B2 CoAl by DFT-PBE → volume of the unit cell 23.20 Å³, number of atoms in the cell 2
Hf5W [P4/mmm] by PET-OMat-S (machine-learned potential) → unit-cell volume 128.2 Å³, number of atoms in the cell 6, volume per atom 21.37 Å³
MnNi7As2Te2 [I4/mmm] by DFT-r2SCAN → conventional cell volume 367.2 Å³, number of formula units Z 2
MgTaCo2 [P4/mmm] by DFT-r2SCAN → unit cell volume 57.29 Å³, number of atoms in the cell 4
TiGeO4 [F-43m] by rigid-ion Morse (force field) → cell volume 528.4 Å³, number of formula units Z 4
Sr4As3 [I-43d] by PET-OMat-S (machine-learned potential) → unit cell volume (Z = 4) 862.2 Å³
Cs2CdTcCl6 [Fm-3m] by r2SCAN+rVV10 → cell volume V 1144 Å³, number of formula units Z 4
CuIn5Se8 [F-43m] by r2SCAN+rVV10 → volume of the unit cell (Z = 4) 1409 Å³
Sc6Rh2In [Immm] by DFT-r2SCAN → unit cell volume 767.2 Å³, number of formula units Z 4
cubic perovskite RbCaF3 by DFT-r2SCAN → volume of the unit cell (5 atoms) 88.10 Å³
CaRhIrO6 [P-31c] by DFT-r2SCAN → conventional cell volume (Z = 2) 229.3 Å³
WSiC2 [P63mc] by PET-MAD-S 1.6 (machine-learned potential) → cell volume 91.39 Å³, number of formula units Z 2
Mn3Ta2O8 [I41/a] by r2SCAN+U → volume of the conventional unit cell (Z = 8) 1249 Å³
CoCu [R-3m] by DFT-r2SCAN → volume of the conventional unit cell (hexagonal axes) 266.4 Å³, number of formula units Z 12
Mn2Ni9Ge [P4/mmm] by DFT-r2SCAN → unit cell volume (Z = 1) 133.7 Å³
Cu4Au2Zn [I4/mmm] by DFT-r2SCAN → volume of the unit cell (14 atoms) 204.3 Å³